DFT results

With SevenNet-l3i5 (machine-learned potential), we obtain for zinc-blende SnGe a volume of the unit cell of 231.4 Å³, a number of atoms in the cell of 8 and a volume per atom of 28.92 Å³.

With PET-OMAD-S+D3(BJ) (machine-learned potential), we obtain for C3I6 (space group No. 2) a cell volume (18 atoms) of 491.9 Å³.

With r²SCAN+rVV10, we obtain for HfGaS (space group P4/nmm) a volume of the unit cell (Z = 2) of 102.9 Å³.

With PET-OMat-S (machine-learned potential), we obtain for TiTaNb (space group No. 156) a unit-cell volume (3 atoms) of 53.69 Å³.

With DFT (LDA), we obtain for cubic SiP2O7 (space group No. 205) a unit cell volume (Z = 4) of 443.2 Å³.

With DFT-PBEsol, we obtain for HfAu4Zn (space group No. 65) a volume of the unit cell (Z = 2) of 204.8 Å³.

Calculations on Nb5O7 (space group No. 25) with DFT-r2SCAN yield a cell volume V (12 atoms) of 146.6 Å³.

With DFT-r2SCAN, we obtain for K2BaCdAs2 (space group Pmc21) a cell volume V (12 atoms) of 369.4 Å³.

Calculations on Mg3PCl3 (space group No. 221) with PET-OMAD-S (machine-learned potential) yield a volume of the conventional unit cell (Z = 1) of 139.1 Å³.

With MACE-MPA-0 (machine-learned potential), we obtain for CaZrHf2O7 (space group No. 5) a conventional cell volume of 349.0 Å³ and a number of atoms in the cell of 22.

With vdW-DF3-opt2, we obtain for VSi (space group No. 198) a unit cell volume of 105.4 Å³ and a number of atoms in the cell of 8.

With r²SCAN+rVV10, we obtain for Cs2RbAlAs2 (space group No. 72) a unit cell volume (24 atoms) of 846.0 Å³.

With r²SCAN+rVV10, we obtain for BiSn5Se7 (space group No. 63) a volume of the conventional unit cell (52 atoms) of 1400 Å³ and a volume per atom of 26.93 Å³.

Calculations on Cs2AsOF5 (space group No. 107) with DFT-r2SCAN yield a volume of the unit cell of 368.1 Å³ and a number of formula units Z of 2.

Calculations on AgNbO3 (space group No. 161) with DFT-r2SCAN yield a conventional cell volume (hexagonal axes) of 368.4 Å³ and a number of atoms in the cell of 30.

With r²SCAN+rVV10, we obtain for CsRbK2HfO4 (space group Ima2) a unit cell volume (36 atoms) of 822.2 Å³ and a volume per atom of 22.84 Å³.